DFT results

[r2SCAN+rVV10] BaRhBiSb [P4/nmm]: magnetic moment per formula unit = 0.31 μB
[DFT-r2SCAN] TiNb5Mn9Sn4Ge [I-4]: magnetic moment per formula unit = 25.49 μB
[DFT-r2SCAN] La1 Mg2 Ni9 [R-3m]: magnetic moment per formula unit = 3.20 μB
[DFT-r2SCAN] Co4 Y3 [Immm]: magnetic moment per formula unit = 0.00 μB
[r2SCAN+U] Co2 O5 V1 [C2/m]: magnetic moment per formula unit = 7.00 μB
[r2SCAN+D4] I1 O3 [P-1]: magnetic moment per formula unit = 0.00 μB
[DFT-PBEsol] Np1 O6 Pa1 [Fm-3m]: magnetic moment per formula unit = 0.00 μB
[DFT-r2SCAN] O6 Pa1 Rb6 [R-3]: magnetic moment per formula unit = 1.00 μB
[PBE0] B3 Lu5 O12 [P6_3/m]: magnetic moment per formula unit = 0.00 μB
[DFT-r2SCAN] Hf1 N4 W2 [Pnnm]: magnetic moment per formula unit = 0.00 μB
[r2SCAN+rVV10] Cs2NaBAs2 [Immm]: magnetic moment per formula unit = 0.00 μB
[r2SCAN+U] In2 Ni1 O4 [P4_122]: magnetic moment per formula unit = 0.00 μB
[r2SCAN+rVV10] tetragonal Zn3P2: magnetic moment per formula unit = 0.00 μB
[DFT-r2SCAN] Ba1 Ca1 O4 Si1 [P3m1]: magnetic moment per formula unit = 0.00 μB
[PBE+U] Ga1 Mg2 O5 V1 [Cc] (remark: another spin order may be lower): magnetic moment per formula unit = 2.00 μB
[r2SCAN+rVV10] Ag2 Ge1 Hg1 Te4 [I-42m]: magnetic moment per formula unit = 0.00 μB
[HSE06+D3] Br3 Cs1 Ge1 [Cmc2_1]: magnetic moment per formula unit = 0.00 μB
[DFT-r2SCAN] Hf1 I5 Na1 [Fddd]: magnetic moment per formula unit = 0.00 μB
[DFT-r2SCAN] As2 Cd2 Cu1 Se6 Tl1 [I-42m]: magnetic moment per formula unit = 0.00 μB
[optB86b-vdW] Au4 Co1 S7 Sn2 [C2] (remark: not the ground state): magnetic moment per formula unit = 3.00 μB
[DFT-r2SCAN] O56 Si1 Ti7 V16 [R-3]: magnetic moment per formula unit = 0.00 μB
[DFT-r2SCAN] Hf2 O7 Sr3 [Cmc2_1]: magnetic moment per formula unit = 0.00 μB
[r2SCAN+U] CuTaF6 [R-3]: magnetic moment per formula unit = 0.00 μB
[DFT-r2SCAN] Zn6Ga11Al3Ge6N26 [P3]: magnetic moment per formula unit = 0.00 μB
[r2SCAN+rVV10] Er(OH)Se [P21/m] (remark: 4f moments left out): magnetic moment per formula unit = 0.00 μB
[r2SCAN+rVV10] Te5 V1 [Cmcm]: magnetic moment per formula unit = 0.00 μB
[DFT-r2SCAN] Au1 Ga1 Hf1 [F-43m]: magnetic moment per formula unit = 0.00 μB
[DFT-PBE] B2 Li1 Ni3 [Cccm]: magnetic moment per formula unit = 0.00 μB
[DFT-HSE06] NaSrRuSiO6 [F-43m]: magnetic moment per formula unit = 0.00 μB
[r2SCAN+rVV10] F1 H3 K1 O4 P1 [P6_3]: magnetic moment per formula unit = 0.00 μB
[DFT-r2SCAN] Al3 Ba1 Li1 N4 [I4_1/a]: magnetic moment per formula unit = 0.00 μB
[DFT-HSE06] In1 N3 O9 [R-3c]: magnetic moment per formula unit = 0.00 μB